When NaZn4As3 (No. 194) is calculated with r²SCAN, the E_above_hull is 6 meV/atom, the cohesive energy of the solid is 2.30 eV per atom and the ρ is 5.18 g/cm³.
When KCo2PdBr8 (No. 2) is calculated with r2SCAN+U+rVV10, the E_above_hull is 99 meV/atom and the ρ is 4.41 g/cm³.
When KAsP2S6 (No. 4) is calculated with r2SCAN+rVV10, the E_above_hull is 0.0 meV/atom, the cohesive energy of the solid is 3.47 eV per atom and the ρ is 2.52 g/cm³.
We ran r2SCAN+rVV10 on KNi2Te3 (P-3m1) and found that its E_above_hull is 56 meV/atom, its cohesive energy of the solid is 3.46 eV per atom, its ρ is 5.50 g/cm³ and its formation energy E_f calculated with spin–orbit coupling (SOC) is -0.414 eV per atom.
We ran r2SCAN+U on Li5Mn5O12 (No. 12) and found that its E_above_hull is 75 meV/atom and its ρ is 3.81 g/cm³.
When Rb2BaZn2Se4 (No. 12) is calculated with r2SCAN+rVV10, the E_above_hull is 40 meV/atom, the cohesive energy of the solid is 3.38 eV per atom and the ρ is 4.50 g/cm³.
When Gd(SH)2Br (No. 11) is calculated with r2SCAN+rVV10, the E_above_hull is 0.0 meV/atom, the cohesive energy of the solid is 4.00 eV per atom and the ρ is 4.30 g/cm³.
When C8H9F8N4NiP (No. 129) is calculated with r2SCAN+rVV10, the E_above_hull is 182 meV/atom, the cohesive energy of the solid is 4.70 eV per atom and the ρ is 2.24 g/cm³.
When BiMo2O7(O3) (P21/m) is calculated with r2SCAN+rVV10, the E_above_hull is 133 meV/atom, the cohesive energy of the solid is 4.79 eV per atom, the ρ is 5.10 g/cm³ and the formation energy E_f calculated with spin–orbit coupling (SOC) is -1.433 eV per atom.
When Na2Tl3Br5 (No. 12) is calculated with r2SCAN+rVV10, the E_above_hull is 33 meV/atom, the cohesive energy of the solid is 2.93 eV per atom, the ρ is 5.59 g/cm³ and the formation energy E_f calculated with spin–orbit coupling (SOC) is -1.208 eV per atom.
When Na6O(AsO4)Cl (No. 216) is calculated with r²SCAN, the E_above_hull is 19 meV/atom, the cohesive energy of the solid is 3.67 eV per atom and the ρ is 2.54 g/cm³.
We ran r2SCAN+rVV10 on K(NH3)2I (C2/c) and found that its E_above_hull is 6 meV/atom, its cohesive energy of the solid is 3.22 eV per atom, its ρ is 2.37 g/cm³ and its formation energy E_f calculated with spin–orbit coupling (SOC) is -0.622 eV per atom.
When Cu2NiO3 (No. 59) is calculated with r2SCAN+U, the E_above_hull is 47 meV/atom and the ρ is 6.59 g/cm³.
We ran r²SCAN on Zn2NCl (Pna21) and found that its E_above_hull is 0.0 meV/atom, its cohesive energy of the solid is 2.90 eV per atom and its ρ is 4.44 g/cm³.
When C8H3NOS2 (No. 14) is calculated with r2SCAN+rVV10, the E_above_hull is 289 meV/atom, the cohesive energy of the solid is 5.48 eV per atom and the ρ is 1.70 g/cm³.
We ran r2SCAN+rVV10 on Tl3Sc3HfTe8 (R-3m) and found that its E_above_hull is 11 meV/atom, its cohesive energy of the solid is 4.14 eV per atom, its ρ is 6.64 g/cm³ and its formation energy E_f calculated with spin–orbit coupling (SOC) is -1.016 eV per atom.
We ran r2SCAN+rVV10 on IrHCl4 (No. 15) and found that its E_above_hull is 54 meV/atom, its cohesive energy of the solid is 3.20 eV per atom, its ρ is 4.06 g/cm³ and its formation energy E_f calculated with spin–orbit coupling (SOC) is -0.677 eV per atom.
When Y2CoPtO6 (No. 14) is calculated with r2SCAN+U, the E_above_hull is 28 meV/atom, the ρ is 7.58 g/cm³ and the formation energy E_f calculated with spin–orbit coupling (SOC) is -2.514 eV per atom.
We ran r²SCAN on Na2CmF6 (No. 147) and found that its E_above_hull is 0.0 meV/atom, its cohesive energy of the solid is 4.54 eV per atom, its ρ is 6.08 g/cm³, its net magnetisation is 6 μB per formula unit and its formation energy E_f calculated with spin–orbit coupling (SOC) is -3.330 eV per atom.
We ran r2SCAN+U on BaCoO3 (Cmcm) and found that its E_above_hull is 122 meV/atom and its ρ is 5.36 g/cm³. Experiment gives BaCoO3 (BaNiO3 type, P63/mmc) a density of 6.1 g/cm³.
We ran r2SCAN+U on TlNi(CO3)2 (No. 148) and found that its E_above_hull is 64 meV/atom, its ρ is 5.66 g/cm³ and its formation energy E_f calculated with spin–orbit coupling (SOC) is -1.326 eV per atom.
We ran r2SCAN+rVV10 on CNS2F5 (No. 2) and found that its E_above_hull is 324 meV/atom, its cohesive energy of the solid is 3.63 eV per atom and its ρ is 2.37 g/cm³.
We ran r²SCAN on Ca3CdS4 (P4/mmm) and found that its E_above_hull is 34 meV/atom, its cohesive energy of the solid is 4.41 eV per atom and its ρ is 3.34 g/cm³.
We ran r2SCAN+U+rVV10 on TlCuPuBr6 (No. 15) and found that its E_above_hull is 66 meV/atom, its ρ is 5.58 g/cm³ and its formation energy E_f calculated with spin–orbit coupling (SOC) is -1.157 eV per atom.
We ran r²SCAN on Cs3RbK2F6 (No. 12) and found that its E_above_hull is 18 meV/atom, its cohesive energy of the solid is 3.68 eV per atom and its ρ is 4.00 g/cm³.
We ran r2SCAN+rVV10 on KAg3Cl4 (I-42m) and found that its E_above_hull is 43 meV/atom, its cohesive energy of the solid is 2.99 eV per atom and its ρ is 4.42 g/cm³.
We ran r2SCAN+rVV10 on Rb5AuSb2 (No. 166) and found that its E_above_hull is 0.0 meV/atom, its cohesive energy of the solid is 2.26 eV per atom, its ρ is 4.53 g/cm³ and its formation energy E_f calculated with spin–orbit coupling (SOC) is -0.567 eV per atom.
When FrCoPO4 (Pna21) is calculated with r2SCAN+U, the E_above_hull is 0.0 meV/atom, the ρ is 5.10 g/cm³ and the formation energy E_f calculated with spin–orbit coupling (SOC) is -2.237 eV per atom.
We ran r2SCAN+rVV10 on Sr3Al2Bi4 (C2/c) and found that its E_above_hull is 13 meV/atom, its cohesive energy of the solid is 3.31 eV per atom, its ρ is 6.21 g/cm³ and its formation energy E_f calculated with spin–orbit coupling (SOC) is -0.674 eV per atom.
When HgNiOsO6 (No. 149) is calculated with r2SCAN+U, the E_above_hull is 113 meV/atom, the ρ is 8.32 g/cm³ and the formation energy E_f calculated with spin–orbit coupling (SOC) is -0.897 eV per atom.
When LiScPtGe (No. 216) is calculated with r²SCAN, the E_above_hull is 0.0 meV/atom, the cohesive energy of the solid is 4.75 eV per atom, the ρ is 8.67 g/cm³ and the formation energy E_f calculated with spin–orbit coupling (SOC) is -0.950 eV per atom.
We ran r²SCAN on GdTm(PO4)2 (No. 119) (remark: 4f levels left out) and found that its E_above_hull is 8 meV/atom, its ρ is 5.98 g/cm³ and its net magnetic moment excluding Tm 4f moments is 7 μB per formula unit.